Within DFT-LDA, Mg2ZnCoF8 [P-1, No. 2] (remark: another spin order may be lower) is found to have a net magnetic moment of 3.0 μB/formula unit.